| compound | symmetry | functional | result |
|---|---|---|---|
| Ba3La4O9 | R32 | MACE-MPA-0 (machine-learned potential) | volume of the conventional unit cell (hexagonal axes) 964.9 Å³; number of atoms in the cell 48 |
| orthorhombic zinc chloride | - | LDA | volume of the conventional unit cell 265.6 Å³; number of formula units Z 4 |
| Ag15InAl16Se24S8 | P1 | HSEsol | volume of the conventional unit cell (Z = 1) 1490 Å³ |
| CaZnOS | P63mc | r2SCAN | volume of the conventional unit cell (8 atoms) 138.7 Å³ |
| CsMnSe2 | C2/c | r²SCAN+rVV10 | volume of the conventional unit cell 514.4 Å³; number of atoms in the cell 16 |
| Tl2Fe2Cr2O11 | R3m | r²SCAN+U | volume of the conventional unit cell (hexagonal axes) 716.0 Å³; number of formula units Z 3 |
| Zr6CN3 | R3 | PET-MAD-S 1.6 (machine-learned potential) | volume of the conventional unit cell (hexagonal axes) 441.3 Å³; number of formula units Z 3 |
| Zn16O15Te | Cm | B3LYP | volume of the conventional unit cell 832.6 Å³; number of formula units Z 2 |
| InScSe2 | P4/mmm | PET-OMat-S (machine-learned potential) | volume of the conventional unit cell 96.25 Å³; number of formula units Z 1; volume per atom 24.06 Å³ |
| ZrSiS (zirconium silicon sulfide) | P4/nmm | PBEsol | volume of the conventional unit cell 99.62 Å³; number of atoms in the cell 6 |
| MoNi2Ru | P4/mmm | LDA | volume of the conventional unit cell 48.04 Å³; number of atoms in the cell 4 |
| LiMnTe2 | Pna21 | r2SCAN | volume of the conventional unit cell (16 atoms) 485.3 Å³ |